Computed values

Within mBEEF, Pt1 Si3 Sr1 (I4mm) is found to have a volume of the conventional unit cell of 182.0 Å³, a number of formula units Z of 2 and a volume per atom of 18.20 Å³.
In2Sb2S3Te3 (Cm) was studied in DFT-LDA, where its volume of the conventional unit cell equals 528.2 Å³ and its number of formula units Z equals 2.
Cd1 Pb4 Se3 Te2 (Cm) was studied in GGA-PBEsol, where its volume of the conventional unit cell equals 580.5 Å³ and its number of atoms in the cell equals 20.
Within MACE-MPA-0 (machine-learned potential), O6 Sn1 Sr2 Ti1 (I4/m) is found to have a volume of the conventional unit cell of 258.4 Å³ and a number of atoms in the cell of 20.
Co4 In2 La3 Sn2 (Immm) was studied in GGA-PBE, where its volume of the conventional unit cell equals 495.9 Å³ and its number of formula units Z equals 2.
Within HSE, Cu6 S4 Se4 Sn1 Te1 (Imm2) is found to have a volume of the conventional unit cell (Z = 2) of 699.7 Å³.
Within MACE-MPA-0 (machine-learned potential), H1 Lu1 O1 (R$\bar{3}$m) is found to have a volume of the conventional unit cell (hexagonal axes) of 205.9 Å³ and a number of formula units Z of 6.
Within r²SCAN, Cs4 Sb1 Te11 Zr6 (Pm) is found to have a volume of the conventional unit cell of 823.5 Å³ and a number of atoms in the cell of 22.
face-centered cubic Au was studied in PET-OMat-S (machine-learned potential), where its volume of the conventional unit cell equals 71.75 Å³, its number of atoms in the cell equals 4 and its volume per atom equals 17.94 Å³.
Within r²SCAN, Al1 As1 P1 Sb1 (I4$_1$md) is found to have a volume of the conventional unit cell (Z = 4) of 325.4 Å³.
Within SevenNet-l3i5 (machine-learned potential), S8 Sn3 Ti1 (R$\bar{3}$m) is found to have a volume of the conventional unit cell (hexagonal axes) of 846.3 Å³ and a number of atoms in the cell of 36.
Te1 Zn1 (F$\bar{4}$3m) was studied in r2SCAN+SOC, where its volume of the conventional unit cell equals 228.8 Å³, its number of formula units Z equals 4 and its volume per atom equals 28.59 Å³.
P8 Pb1 Zn1 (Cmcm) was studied in r²SCAN, where its volume of the conventional unit cell equals 1070 Å³, its number of formula units Z equals 4 and its volume per atom equals 26.74 Å³.
Within r²SCAN, Ge3Se (Cmcm) is found to have a volume of the conventional unit cell of 329.7 Å³ and a number of atoms in the cell of 16.
Al1 As1 B3 P3 (Amm2) was studied in OFR2, where its volume of the conventional unit cell equals 230.6 Å³ and its number of formula units Z equals 2.
MgB12C2 (R-3m) was studied in GGA-PBEsol, where its volume of the conventional unit cell (hexagonal axes) equals 345.6 Å³ and its number of atoms in the cell equals 45.